Computed values

Sc6PtAs2Se3 [C2/m] by DFT (r2SCAN) => second-order elastic constant C44 71.8 GPa, second-order elastic constant C55 38.8 GPa, second-order elastic constant C66 37.4 GPa, second-order elastic constant C15 13.1 GPa, second-order elastic constant C25 -8.3 GPa, second-order elastic constant C35 -7.5 GPa
Ba-Mg-Ga-Sn compound BaMgGa2Sn2 [P-3m1] by DFT (r2SCAN) => second-order elastic constant C11 76.9 GPa, second-order elastic constant C12 44.4 GPa, second-order elastic constant C13 16.3 GPa, second-order elastic constant C33 63.5 GPa, second-order elastic constant C44 31.6 GPa, second-order elastic constant C14 11.8 GPa
Y3InO [P1] by r2SCAN+rVV10 => second-order elastic constant C24 15.8 GPa, second-order elastic constant C25 1.8 GPa, second-order elastic constant C26 0.2 GPa, second-order elastic constant C34 7.0 GPa, second-order elastic constant C35 0.6 GPa, second-order elastic constant C36 8.6 GPa
calcium cobalt oxide (CaCo4O8) [C2/m] by r2SCAN+U => second-order elastic constant C46 -9.7 GPa
Ca3Ga2Ge3O12 [Ia-3d] by DFT (r2SCAN) => second-order elastic constant C11 258 GPa, second-order elastic constant C12 93.1 GPa, second-order elastic constant C44 80.5 GPa
strontium calcium arsenide (Sr2CaAs2) [Ibam] by r2SCAN+rVV10 => second-order elastic constant C44 20.2 GPa, second-order elastic constant C55 21.6 GPa, second-order elastic constant C66 18.5 GPa
CaY5Bi6 [C2/m] by r2SCAN+rVV10 => second-order elastic constant C46 18.8 GPa
pyrochlore cadmium pyroantimonate by DFT (r2SCAN) => second-order elastic constant C11 297 GPa, second-order elastic constant C12 119 GPa, second-order elastic constant C44 97.4 GPa
Sr3Pd3Zn8 [Immm] by DFT (r2SCAN) => second-order elastic constant C11 104 GPa, second-order elastic constant C12 32.9 GPa, second-order elastic constant C13 57.4 GPa, second-order elastic constant C23 32.2 GPa, second-order elastic constant C33 106 GPa
K2SnSi3O9 [P63/m] by DFT (r2SCAN) => second-order elastic constant C11 137 GPa, second-order elastic constant C12 31.7 GPa, second-order elastic constant C13 51.0 GPa, second-order elastic constant C33 182 GPa, second-order elastic constant C44 35.3 GPa
Ca5C2Se [Cm] by DFT (r2SCAN) => second-order elastic constant C11 49.4 GPa, second-order elastic constant C12 17.6 GPa, second-order elastic constant C13 16.4 GPa, second-order elastic constant C22 58.5 GPa, second-order elastic constant C23 8.8 GPa, second-order elastic constant C33 58.1 GPa
La-Ag-Ga compound La5AgGa4 [P4/mmm] by DFT (r2SCAN) => second-order elastic constant C11 77.5 GPa, second-order elastic constant C12 41.2 GPa, second-order elastic constant C13 46.0 GPa, second-order elastic constant C33 75.1 GPa, second-order elastic constant C44 33.4 GPa, second-order elastic constant C66 41.2 GPa
SrB4S7 [Pmn21] by DFT (r2SCAN) => second-order elastic constant C44 46.0 GPa, second-order elastic constant C55 56.0 GPa, second-order elastic constant C66 54.9 GPa
strontium erbium sulfide (SrEr2S4) [Pnma] by DFT (r2SCAN) => second-order elastic constant C11 100 GPa, second-order elastic constant C12 37.1 GPa, second-order elastic constant C13 41.1 GPa, second-order elastic constant C22 137 GPa, second-order elastic constant C23 46.7 GPa, second-order elastic constant C33 129 GPa
K2W2O7 (potassium ditungstate) [P2_1/c] by DFT (r2SCAN) => second-order elastic constant C11 156 GPa, second-order elastic constant C12 26.7 GPa, second-order elastic constant C13 61.2 GPa, second-order elastic constant C22 61.5 GPa, second-order elastic constant C23 31.0 GPa, second-order elastic constant C33 157 GPa
Y-Pt-Ga compound Y4Pt3Ga [Pmm2] by DFT (r2SCAN) => second-order elastic constant C11 123 GPa, second-order elastic constant C12 82.7 GPa, second-order elastic constant C13 71.3 GPa, second-order elastic constant C22 136 GPa, second-order elastic constant C23 89.3 GPa, second-order elastic constant C33 153 GPa